MgS2O7 [P-1] by r2SCAN => vibrational entropy (50 K) 13 J/(mol K), vibrational entropy (100 K) 44 J/(mol K), vibrational entropy (200 K) 106 J/(mol K), vibrational entropy (298 K) 161 J/(mol K), vibrational entropy (600 K) 290 J/(mol K), vibrational entropy (1000 K) 403 J/(mol K)